r²SCAN+rVV10 predicts that C$_{13}$H$_{11}$N$_{3}$O$_{2}$Os (P$\bar{1}$) has a m$_{h}$* at 23° from [111] of 8.7 m₀, a m$_{h}$* at 14° from [1$\bar{1}$0] of 12 m₀ and a m$_{h}$* at 18° from [10$\bar{1}$] of 26 m₀.